Calculated properties

Calculations on Sn3Cu2Ni (space group R-3c) with r²SCAN yield a heat of formation of -0.07 eV per atom.
With PET-OMAD-S (machine-learned potential), we obtain for HgCu2GeSe2Te2 (space group Fmm2) (-0.8% (010) biaxial strain) a softest optical mode frequency at q = 0 (negative if unstable) of 29.97 1/cm.
Calculations on Ru4ScY (space group F-43m) with r²SCAN yield an unscreened free-carrier plasma energy ħω_p of 4.08 eV, an energy of the lowest-lying plasmon of 10.27 eV, a plasmonic quality factor −ε1/ε2 at 633 nm of 0.53, a solar absorptivity of the opaque material of 29 %, a luminous transmittance of a 10 nm thick film of 9 % and an absorptive part ε2 of the interband dielectric function averaged from 800 to 2500 nm of 59.
With GGA-PBEsol, we obtain for Zr3InC2 (space group P63/mmc) a DOS within ~0.4 eV of EF of 0.290 states/eV per atom.
Calculations on SnRhPd2 (space group P4/mmm) with r²SCAN yield an electric field gradient Vzz at Pd of -4.73 ×10²¹ V/m², a ηQ(Pd) of 0.31, a Pd quadrupolar coupling magnitude of 75.5 MHz, a max. NQR freq. (Pd) of 22.3 MHz, an electric field gradient Vzz at Rh of -6.09 ×10²¹ V/m² and a ηQ(Rh) of 0.00.
With r2SCAN+rVV10, we obtain for PdCuTe3 (space group P-3m1) a ρ_calc of 7.57 g/cm³, a decomposition energy (negative if stable) of 11 meV atom⁻¹, a cohesive energy of 3.44 eV per atom and an electronic density of states at the Fermi level N(EF) of 0.52 per eV per atom.
Calculations on Sc2Mg3Pd4 (space group P-3m1) with r²SCAN yield a DOS(EF) of 0.54 per eV per atom.
Calculations on U2CrBa3O9 (space group Cm) with r2SCAN+U yield a Cr spin moment magnitude (with SOC) of 2.44 μB and a total spin magnetization with SOC of 0.17 μB per formula unit.
Calculations on AlInSr2S5 (space group Cmc21) with r²SCAN yield a distance to the convex hull of 23 meV atom⁻¹, a cohesive energy of 4.40 eV per atom and a ρ_calc of 3.77 g/cm³.
With r²SCAN, we obtain for La2CaF8 (space group C2/m) a modulus of rigidity of 40.1 GPa, a Young's modulus of elasticity of 104 GPa, a Poisson's ratio of 0.30, a ρ_calc of 5.28 g/cm³, a bulk modulus of 80.3 GPa and a universal anisotropy index (5G_V/GR + KV/KR − 6) of 1.1.
With r2SCAN+rVV10, we obtain for ThBaI6 (space group Cc) a Th quadrupolar coupling magnitude of 588 MHz and a max. NQR freq. (Th) of 161 MHz.
In experiments on unstrained MgTe (β, wurtzite, P63mc), the static permittivity is 6.1. With GGA-PBEsol, we obtain for B3 magnesium telluride (+6.75% [001]/[110] shear strain) an εs of 8.0.
Calculations on Al3Cu12Ge (space group P4/mmm) with r²SCAN yield a resistivity × MFP, worst axis of 9.57 ×10⁻¹⁶ Ω m².
Calculations on NdAlH6 (space group R-3m) with GGA-PBEsol yield a cell volume per atom of 8.6 A^3/atom.
Calculations on a neutral Pt_Rh center in Rh2PtCdO6 (space group Cmmm) (30-atom supercell, referenced to the pure elements) with GGA-PBEsol yield an E_form of 0.49 eV.
Calculations on Ti5ZrO3 (space group P31m) with r²SCAN yield a DOS within ~0.2 eV of EF of 0.317 states/eV per atom.